Formula	Symmetry	System	Theory	Result
thallium cadmium scandium fluoride (TlCdScF₆)	No. 74	-	r²SCAN+SOC	spin-splitting energy ΔE (VB) 0.00 meV; linear-in-k valence-band spin-splitting parameter 0.00 eV Å; conduction-band spin splitting Δ_c 0.00 meV; conduction band spin splitting parameter α_c 0.00 eV Å
(001) intermetallic Sr₂Pd₂In surface	No. 15	Sr-terminated, with 2 Pd beneath	DFT-r2SCAN	WF 2.3 eV
PS₂Sc₆Te₃	No. 12	-	DFT-r2SCAN	plasma energy 2.75 eV; v_F,rms 3.91 ×10⁵ m/s; figure of merit ρ_0λ 26.8 ×10⁻¹⁶ Ω m²; ħω_p,min 1.50 eV; largest principal plasma frequency 3.26 eV; product of resistivity and electron mean free path along the most favourable axis 19.6 ×10⁻¹⁶ Ω m²
intermetallic NbIr₃Al₂	No. 123	-	DFT-r2SCAN	ε_2 at 0.5 eV excluding the intraband (Drude) term 17; ε_2 at 0.75 eV excluding the intraband (Drude) term 9.8; ε_2 at 1 eV excluding the intraband (Drude) term 5.2; ε_2 at 1.25 eV excluding the intraband (Drude) term 4.7; ε_2 at 1.5 eV excluding the intraband (Drude) term 8.2; ε_2 at 2 eV excluding the intraband (Drude) term 20